Calculated properties

Crystal, Space group, Case, Functional, Remark, Result, measured
SnHgSeTe, No. 186, -, r2SCAN+rVV10, -, lowest optical phonon at the zone centre (negative if imaginary) 13.06 cm⁻¹, -
MgPdO3, No. 148, -, PBEsol, -, lowest optical phonon at the zone centre (negative if imaginary) 230.6 cm⁻¹; mean electronic relative permittivity 7.215; mean lattice thermal conductivity at 300 K 19.73 W/(m K); lattice thermal conductivity across the c axis at 300 K 22.18 W/(m K); lattice thermal conductivity along the c axis at 300 K 14.85 W/(m K); mean lattice thermal conductivity at 300 K with a single isotope of each element 20.24 W/(m K), -
Ba2GeSe4, No. 40, -2.4% (001) biaxial strain, PBEsol, -, lowest optical phonon at the zone centre (negative if imaginary) 28.62 cm⁻¹; mean electronic relative permittivity 6.491; long-wavelength refractive index (mean over directions) 2.548, -
AgCuCdSiSe4, No. 82, keeping the AgCuZnSiSe4 lattice, PET-OMat-S (machine-learned potential), -, lowest optical phonon at the zone centre (negative if imaginary) 25.05 cm⁻¹, -
V4Mn3Ru, Pmmm, -, MACE-MPA-0 (machine-learned potential), -, lowest optical phonon at the zone centre (negative if imaginary) 119.6 cm⁻¹, -
TiNiCuAl, No. 216, under 12 GPa, PBEsol, -, lowest optical phonon at the zone centre (negative if imaginary) 156.9 cm⁻¹, -
Sc3GaO, No. 194, -, MACE-MPA-0 (machine-learned potential), -, lowest optical phonon at the zone centre (negative if imaginary) 53.38 cm⁻¹, -
In4GaSb5, Imm2, -, PET-OMAD-S (machine-learned potential), -, lowest optical phonon at the zone centre (negative if imaginary) 33.69 cm⁻¹, -
Mn2PtGe, No. 123, uniaxially strained by -2.4% along [100], SevenNet-0 (machine-learned potential), -, lowest optical phonon at the zone centre (negative if imaginary) -62.88 cm⁻¹, -
Y2O3, No. 60, under 15 GPa, PBEsol, -, lowest optical phonon at the zone centre (negative if imaginary) 84.75 cm⁻¹; mean electronic relative permittivity 4.428; long-wavelength refractive index (mean over directions) 2.104, "Y2O3 (Ia-3) at ambient pressure: electronic permittivity = 3.64, refractive index = 1.87 (at 5000 nm)"
Zr6ScGa2P3, No. 12, -, r2SCAN, -, lowest optical phonon at the zone centre (negative if imaginary) -90.85 cm⁻¹, -
LuTaO4, P2/c, -, PBEsol, -, lowest optical phonon at the zone centre (negative if imaginary) 99.45 cm⁻¹, -
half-Heusler MgAuSn, F-43m, -, SevenNet-l3i5 (machine-learned potential), -, lowest optical phonon at the zone centre (negative if imaginary) 117.5 cm⁻¹, -
K3Ta2NbO9, No. 164, -, r2SCAN+D3(BJ)-ATM, -, lowest optical phonon at the zone centre (negative if imaginary) -102.2 cm⁻¹; mean electronic relative permittivity 5.167; long-wavelength refractive index (mean over directions) 2.273; birefringence (extraordinary less ordinary index) -0.002, -
CaScZn4, Pmmm, +1% biaxial strain in the (001) plane, PET-MAD-S 1.6 (machine-learned potential), -, lowest optical phonon at the zone centre (negative if imaginary) 86.23 cm⁻¹, -
SrCd4Ge3, No. 123, -, SevenNet-0 (machine-learned potential), -, lowest optical phonon at the zone centre (negative if imaginary) 16.92 cm⁻¹, -
In3PS3, Cm, -, PBEsol, -, lowest optical phonon at the zone centre (negative if imaginary) 34.60 cm⁻¹, -
NaCaTlSi, No. 216, -, rev-vdW-DF2, -, lowest optical phonon at the zone centre (negative if imaginary) 67.94 cm⁻¹, -
Ti4PtAg, P4/mmm, -, PBEsol, -, lowest optical phonon at the zone centre (negative if imaginary) 85.38 cm⁻¹, -
alpha-CO, -, -, HSE06+D3, doubtful: two programs disagree under rVV10, lowest optical phonon at the zone centre (negative if imaginary) 23.75 cm⁻¹, -
Ga4PSb3, No. 38, -, PBEsol, -, lowest optical phonon at the zone centre (negative if imaginary) 39.10 cm⁻¹; mean lattice thermal conductivity at 300 K 14.94 W/(m K); mean lattice thermal conductivity at 300 K with a single isotope of each element 15.21 W/(m K), -
HP1-SiS2, -, -, r2SCAN+D3(BJ), -, lowest optical phonon at the zone centre (negative if imaginary) 83.49 cm⁻¹, -
C15 TaV2, Fd-3m, -3% uniaxial strain along [110], HSE06, -, lowest optical phonon at the zone centre (negative if imaginary) 123.5 cm⁻¹, -
AuCu3Hg4, No. 123, keeping the AuCu3Zn4 lattice, r2SCAN, -, lowest optical phonon at the zone centre (negative if imaginary) 92.78 cm⁻¹, -